{"compound": "tetragonal ordered MgTe0.5S0.5", "space_group": "I-42d", "system": "holes in the valence band", "method": "HSE06 with spin–orbit coupling", "S (900 K, doping 1e+18 cm⁻³) [μV/K]": 804, "S (900 K, doping 1e+19 cm⁻³) [μV/K]": 605, "S (900 K, doping 1e+20 cm⁻³) [μV/K]": 408, "S (900 K, doping 1e+21 cm⁻³) [μV/K]": 213}
{"compound": "cubic AlF3", "space_group": "Im-3", "system": "conduction-band electrons", "method": "r²SCAN with spin–orbit coupling", "S (900 K, doping 1e+18 cm⁻³) [μV/K]": -560, "S (900 K, doping 1e+19 cm⁻³) [μV/K]": -363, "S (900 K, doping 1e+20 cm⁻³) [μV/K]": -177}
{"compound": "monoclinic La3Ge3Cl2", "space_group": "C2/m", "system": "holes in the valence band", "method": "HSE06 with spin–orbit coupling", "S (900 K, doping 1e+18 cm⁻³) [μV/K]": -26, "S (900 K, doping 1e+19 cm⁻³) [μV/K]": -26, "S (900 K, doping 1e+20 cm⁻³) [μV/K]": -27, "S (900 K, doping 1e+21 cm⁻³) [μV/K]": -37}
{"compound": "trigonal SrSiTeO6", "space_group": "P312", "system": "conduction-band electrons", "method": "HSE06 with spin–orbit coupling", "S (900 K, doping 1e+18 cm⁻³) [μV/K]": -564, "S (900 K, doping 1e+19 cm⁻³) [μV/K]": -367, "S (900 K, doping 1e+20 cm⁻³) [μV/K]": -181, "S (900 K, doping 1e+21 cm⁻³) [μV/K]": -56}
{"compound": "hexagonal ZnSe", "system": "holes in the valence band", "method": "HSE06 with spin–orbit coupling", "S (900 K, doping 1e+18 cm⁻³) [μV/K]": 653, "S (900 K, doping 1e+19 cm⁻³) [μV/K]": 456, "S (900 K, doping 1e+20 cm⁻³) [μV/K]": 264, "S (900 K, doping 1e+21 cm⁻³) [μV/K]": 113}
{"compound": "rhombohedral Bi2S3", "space_group": "R-3m", "system": "conduction-band electrons", "method": "HSE06 with spin–orbit coupling", "S (900 K, doping 1e+18 cm⁻³) [μV/K]": -255, "S (900 K, doping 1e+19 cm⁻³) [μV/K]": -295, "S (900 K, doping 1e+20 cm⁻³) [μV/K]": -134}
{"compound": "cubic LaGaO3", "system": "holes in the valence band", "method": "r²SCAN with spin–orbit coupling", "S (900 K, doping 1e+18 cm⁻³) [μV/K]": 939, "S (900 K, doping 1e+19 cm⁻³) [μV/K]": 741, "S (900 K, doping 1e+20 cm⁻³) [μV/K]": 542, "S (900 K, doping 1e+21 cm⁻³) [μV/K]": 344}
{"compound": "β-Zn2V2O7", "space_group": "C2/m", "system": "holes", "method": "HSE06 with spin–orbit coupling", "S (900 K, doping 1e+18 cm⁻³) [μV/K]": 793, "S (900 K, doping 1e+19 cm⁻³) [μV/K]": 595, "S (900 K, doping 1e+20 cm⁻³) [μV/K]": 397, "S (900 K, doping 1e+21 cm⁻³) [μV/K]": 204}
{"compound": "rhombohedral KSmTe2", "space_group": "R-3m", "system": "conduction-band electrons", "method": "hybrid DFT (HSE06)", "S (900 K, doping 1e+18 cm⁻³) [μV/K]": -672, "S (900 K, doping 1e+19 cm⁻³) [μV/K]": -474, "S (900 K, doping 1e+20 cm⁻³) [μV/K]": -279, "S (900 K, doping 1e+21 cm⁻³) [μV/K]": -113}
{"compound": "monoclinic Al3BN4", "space_group": "Cm", "system": "holes in the valence band", "method": "HSE06 with spin–orbit coupling", "S (900 K, doping 1e+18 cm⁻³) [μV/K]": 784, "S (900 K, doping 1e+19 cm⁻³) [μV/K]": 586, "S (900 K, doping 1e+20 cm⁻³) [μV/K]": 390, "S (900 K, doping 1e+21 cm⁻³) [μV/K]": 211}
{"compound": "orthorhombic CsAuF4", "space_group": "Immm", "system": "conduction-band electrons", "method": "r²SCAN with spin–orbit coupling", "S (900 K, doping 1e+18 cm⁻³) [μV/K]": -793, "S (900 K, doping 1e+19 cm⁻³) [μV/K]": -595, "S (900 K, doping 1e+20 cm⁻³) [μV/K]": -396, "S (900 K, doping 1e+21 cm⁻³) [μV/K]": -194}
{"compound": "hexagonal Na3P", "space_group": "P6_3/mmc", "system": "conduction-band electrons", "method": "r²SCAN with spin–orbit coupling", "S (900 K, doping 1e+18 cm⁻³) [μV/K]": -392, "S (900 K, doping 1e+19 cm⁻³) [μV/K]": -211, "S (900 K, doping 1e+20 cm⁻³) [μV/K]": -79}
{"compound": "orthorhombic Sr(OH)2", "space_group": "Pnma", "system": "conduction-band electrons", "method": "r²SCAN with spin–orbit coupling", "S (900 K, doping 1e+18 cm⁻³) [μV/K]": -540, "S (900 K, doping 1e+19 cm⁻³) [μV/K]": -344, "S (900 K, doping 1e+20 cm⁻³) [μV/K]": -161}
{"compound": "rhombohedral Ba3In(BO3)3", "space_group": "R-3", "system": "conduction-band electrons", "method": "HSE06 with spin–orbit coupling", "S (900 K, doping 1e+18 cm⁻³) [μV/K]": -575, "S (900 K, doping 1e+19 cm⁻³) [μV/K]": -378, "S (900 K, doping 1e+20 cm⁻³) [μV/K]": -189, "S (900 K, doping 1e+21 cm⁻³) [μV/K]": -31}
{"compound": "orthorhombic InOBr", "space_group": "Pmmn", "system": "conduction-band electrons", "method": "r²SCAN with spin–orbit coupling", "S (900 K, doping 1e+18 cm⁻³) [μV/K]": -479, "S (900 K, doping 1e+19 cm⁻³) [μV/K]": -284, "S (900 K, doping 1e+20 cm⁻³) [μV/K]": -116}
{"compound": "trigonal Bi4SnTe7", "space_group": "P-3m1", "system": "holes in the valence band", "method": "r²SCAN with spin–orbit coupling", "remark": "The undoped crystal's own electrons and holes change the coefficient by 10 μV/K or more up to 10¹⁹ per cm³ at 300 K, up to 10²⁰ at 600 K and up to 10²⁰ at 900 K, and the second set's often at heavier doping and lower temperature too. Those values, of which some even have their sign reversed, hang on the gap, and on giving electrons and holes the same relaxation time. r2SCAN usually makes a gap too narrow. HSE06 gives these bands a gap of 0.06 eV", "S (900 K, doping 1e+21 cm⁻³) [μV/K]": 72}